[HSE] AlGeSe (P63mc): calculated E_gap = 1.17 eV
[AM05] thallium zinc iodide (TlZn2I5) (C2) (remark: doubtful): electron effective mass = 0.92 m_e